Simulation summary

Formula	Symmetry	Method	Result
LiMoO2	P-1	r2SCAN	conventional cell volume (16 atoms) 146.9 Å³
disilicon carbide	Imm2	PET-MAD-S 1.6 (machine-learned potential)	unit-cell volume 153.3 Å³; number of atoms in the cell 12
intermetallic In2AlBi3	Cm	HSE06	unit cell volume (Z = 2) 340.6 Å³; volume per atom 28.39 Å³
ordered NaAuSe1.5S0.5	Amm2	HSE06	unit cell volume (16 atoms) 388.7 Å³; volume per atom 24.29 Å³
Cr2AsN	Pmmn	r2SCAN	cell volume V (Z = 2) 98.64 Å³
Sn2Ge3Si7	Cm	PBEsol	cell volume V (24 atoms) 543.0 Å³; volume per atom 22.63 Å³
AgAuO (silver gold oxide)	P4/mmm	r2SCAN	cell volume V 48.11 Å³; number of formula units Z 1
RaNiMn2O6 (radium nickel manganese oxide)	Cm	r2SCAN	conventional cell volume 274.6 Å³; number of atoms in the cell 20; volume per atom 13.73 Å³
Rb2Mg2PSb	P4mm	r2SCAN	volume of the unit cell (6 atoms) 182.3 Å³
La2CuN3 (lanthanum copper nitride)	Immm	SevenNet-0 (machine-learned potential)	unit cell volume (12 atoms) 180.9 Å³
Li3Cl2I	I4/mmm	PET-OMAD-S (machine-learned potential)	cell volume 239.3 Å³; number of formula units Z 2
ordered Hf0.5Ti0.5O2	P2/c	PBEsol	conventional cell volume 150.7 Å³; number of atoms in the cell 12; volume per atom 12.56 Å³